First-principles data

Crystal & Space group & System & Functional & Result & experiment \\
\hline
YSc2Al & Immm & - & DFT (r2SCAN) & elastic constant C44 25.5 GPa; elastic constant C55 58.7 GPa; elastic constant C66 61.3 GPa & - \\
CsYBe2F8 & R32 & - & r2SCAN shifted to the HSE06 gap & direct absorption edge (α = 1 μm⁻¹) 9.15 eV; calculated optical absorption onset relative to E_g 0.27 eV; direct absorption edge (α = 10 μm⁻¹) 10.06 eV; direct-transition absorption coefficient α(589 nm) 0.00 per μm; ideal solar cell efficiency η (thickness L = 0.5 μm, direct absorption) 0.0 % & - \\
Fr5H3Br2 & C2/m, #12 & - & r2SCAN+rVV10 & nearest-neighbour Fr–H distance 3.05 Å; nearest-neighbour Fr–Br distance 3.70 Å & - \\
In2Zn5S8 & I-4m2, #119 & at a temperature of 300 K & DFT (r2SCAN) & lattice thermal conductivity 9.9 W/m·K; isotopically pure κ_ph 10 W/m·K; lattice thermal conductivity including grain-boundary scattering (100 nm grains) 4.1 W/m·K; lattice component of thermal diffusivity 5.7 mm²/s; isochoric volumetric heat capacity 1.74 MJ/(m³ K); C_v-weighted anharmonic phonon linewidth as % of frequency 1.6 & - \\
VCrO5 & Pnma, #62 & - & r2SCAN+U & net spin moment 0.0 Bohr magnetons per atom & - \\
CaSr12Ba6 & R-3, #148 & - & DFT (r2SCAN) & N_5d(E_F) of Ba in states/(eV·Ba atom) 1.08; N_4d(E_F) of Sr in states/(eV·Sr atom) 0.59; N_3d(E_F) of Ca in states/(eV·Ca atom) 0.58 & - \\
Na2Cd(SO4)2·4H2O & P21/c & - & hybrid DFT (HSE06) & optical permittivity ε_opt 2.25; index of refraction (n) 1.50; birefringence 0.008; below-bandgap Fresnel reflectance 0.040; electronic part of the polarisability (α_el) 18.2 Å³ per formula unit & - \\
InRhZr & P-62m, #189 & - & r2SCAN with the coupling to phonons & r2SCAN Sommerfeld coefficient 12.56 mJ/(mol K²) & - \\
AuNb5Ta2 & I4/mmm, #139 & - & DFT (r2SCAN) & bulk resistivity times mean free path along the axis where the product is largest 9.80 ×10⁻¹⁶ Ω m² & - \\
GeTeSe & P21/c, #14 & - & rev-vdW-DF2 & D_calc 5.138 g/cc; average nearest-neighbour interatomic distance 2.488 Å; unit-cell parameter a 7.155 Å; b-axis length 7.867 Å; cell length c 6.914 Å; interaxial angle β in the conventional cell 112.0 ° & GeTeSe (β): density = 5.2 g/cm³ (phase obtained by shock compression) \\
Ni4Hf & I4/m, #87 & - & DFT (r2SCAN) & DOS within ~0.2 eV of E_F 1.069 states/eV per atom & - \\
CoMg2 & Fddd, #70 & - & DFT (r2SCAN) & Co magnetic moment 1.43 Bohr magnetons & - \\